Computed values

Compound  Symmetry  Case  Theory  Remark  Result  experiment
GaAlO3  Pna2_1, orthorhombic  -  DFT-r2SCAN  -  r2SCAN-calculated ε_inf 3.43  -
Y8Ge3Te4S  R-3m, rhombohedral  -  r²SCAN+rVV10  -  colour parameter L* 65; CIELAB a* (+ red, − green) 2; color parameter b* 2; CIE 1976 a,b chroma 3  -
LaOsGe3(100)  I4mm, tetragonal  4.4 Å thick  rMS-RPBEl  -  density of electronic states g(E) within roughly 0.2 eV on either side of the Fermi level 0.553 states/eV per atom  -
(HBr)(HI)  Cm, monoclinic  -  r²SCAN+rVV10  -  E_above_hull 11 meV atom⁻¹; E_coh per atom 2.02 eV/atom; mass density 3.47 g cm⁻³; E_form (SOC) -0.115 eV/atom  -
Na6Mg2(CO3)4(SO4)  Fd-3  -  r²SCAN shifted to the HSE06 gap  -  long-wavelength refractive index 1.53; optical permittivity ε_opt 2.33; real refractive index (589 nm) 1.54; V-number 73; direct optical absorption onset E_onset at 1 μm⁻¹ 7.29 eV; calculated absorption onset energy minus bandgap 0.71 eV  refractive index 1.51 (tychite, single crystal, at 589 nm, artificial crystal, prism)
RbNCl  P2_1/c, monoclinic  -  r²SCAN with spin–orbit coupling  -  r2SCAN E_g w/ SOC 4.31 eV  -
wurtzite CdS  P63mc  -  DFT-r2SCAN  -  powder SHG coefficient 7.19 pm/V; maximum SHG coefficient d for parallel pump and harmonic polarizations 12.9 pm/V; Miller's delta 0.085 pm/V  -
MnZrO3  R3c, rhombohedral  -  r²SCAN+U  -  hole effective mass in the ab plane 12 m₀; c-axis hole effective mass 3.7 m₀  -
Mo4Ru  C2/m, monoclinic  -  DFT-r2SCAN  metallic, and in good metals electrons carry most of the heat  B/G ratio 2.43; speed of sound (longitudinal) 6.36 km/s; v_t 3.28 km/s; v_m 3.67 km/s; Debye temperature T_D 441 K; lower limit of lattice thermal conductivity 1.2 W/m·K  -
Rb2Zn2AsP  P-6m2  O on As's site  r²SCAN+rVV10 with HSE06 band edges  further charges may be stable  E_ZPL (hole capture, initial charge -1) 0.93 eV; reorganization energy for hole capture by the q = -1 defect 0.44 eV; ⟨ħω⟩ (h⁺ capture, initial q = -1) 22 meV; lower bound on the Huang–Rhys factor S for hole capture in charge state -1 20.3; classical energy barrier for hole capture by multiphonon emission at charge -1 0.13 eV; peak photon energy emitted if hole capture by the -1 charge state is radiative 0.48 eV  -
C5H9NO3  P2_1/c, monoclinic  -  r²SCAN+rVV10  -  EFG V_zz (N) -8.06 ×10²¹ V/m²; electric field gradient asymmetry η at the nitrogen nucleus 0.27; size of the N NMR quadrupolar coupling C_Q 3.98 MHz; highest pure quadrupole resonance frequency of nitrogen 3.25 MHz  -
Ni3OF5  Amm2, orthorhombic  -  r²SCAN+U  -  total magnetic moment per atom 0.00 μB per atom  -